First-principles data

Compound & Space group & Functional & Remark & Bulk modulus divided by modulus of rigidity & Longitudinal sound velocity [km s⁻¹] & Transverse sound velocity [km s⁻¹] & Average sound speed v_avg [km s⁻¹] & T_Debye [K] & Minimum lattice thermal conductivity [W m-1 K-1] \\
\hline
Ba5SrMg4 & P4/mmm & DFT-r2SCAN & - & 1.42 & 2.96 & 1.78 & 1.97 & 164 & 0.28 \\
BaCoSn & P4/nmm & r2SCAN+rVV10 & metallic, and in good metals electrons carry most of the heat & 1.77 & 3.22 & 1.82 & 2.03 & 199 & 0.41 \\
orthorhombic VUC2 & Pnma, orthorhombic & DFT-r2SCAN & metallic, and in good metals electrons carry most of the heat & 1.77 & 6.30 & 3.58 & 3.98 & 519 & 1.4 \\
triclinic C16H12CdN10S2 & P-1, triclinic & r2SCAN+rVV10 & - & 2.52 & 3.56 & 1.81 & 2.03 & 269 & 0.79 \\